Simulation summary

Within r2SCAN, CsIO3 (space group R3m) (-0.8% biaxial strain in the (0001) plane) is found to have a lowest zone-centre optic mode frequency (negative when imaginary) of 80.87 1/cm.